Simulation summary

Calculations on tetragonal Ru4AlSi3 (P4/mmm, tetragonal) with DFT-r2SCAN yield a cell volume of 100.2 Å³ and a number of atoms in the cell of 8.

Calculations on tetragonal Ti5Ge2Si (I4/mcm, tetragonal) with DFT-r2SCAN yield a volume of the conventional unit cell (Z = 4) of 497.6 Å³.

Calculations on orthorhombic Ta2AuLi (Pmmm, orthorhombic) with MACE-MPA-0 (machine-learned potential) yield a unit-cell volume (4 atoms) of 65.75 Å³.

With r²SCAN+SOC, we obtain for orthorhombic Nb5Mo (Cmmm, orthorhombic) a unit cell volume (12 atoms) of 210.7 Å³ and a volume per atom of 17.56 Å³.

Calculations on orthorhombic Pd11PtAl4 (Amm2, orthorhombic) with PET-OMat-S (machine-learned potential) yield a volume of the unit cell of 477.5 Å³ and a number of formula units Z of 2.

With DFT (LDA), we obtain for tetragonal Ga4CO4 (I-4, tetragonal) a unit cell volume (Z = 2) of 227.2 Å³ and a volume per atom of 12.62 Å³.

Calculations on hexagonal Hf4C2SbTe (P-6m2, hexagonal) with DFT-r2SCAN yield a unit cell volume (8 atoms) of 139.7 Å³.

Calculations on tetragonal CaGeAs2 (I-42d, tetragonal) with r²SCAN+rVV10 yield a volume of the unit cell (Z = 4) of 401.8 Å³.

Calculations on orthorhombic Ti3Ta2B6 (Cmmm, orthorhombic) with DFT-r2SCAN yield a unit cell volume of 225.3 Å³, a number of atoms in the cell of 22 and a volume per atom of 10.24 Å³.

Calculations on tetragonal Cr4Fe (I4/m, tetragonal) with MACE-MPA-0 (machine-learned potential) yield a unit cell volume (10 atoms) of 117.0 Å³ and a volume per atom of 11.70 Å³.

With DFT-PBE, we obtain for cubic Li2MgSi (Fm-3m, cubic) a conventional cell volume (Z = 4) of 245.3 Å³.

With DFT-r2SCAN, we obtain for Co3Pd9Te8 (C2) a unit cell volume (Z = 2) of 839.2 Å³ and a volume per atom of 20.98 Å³.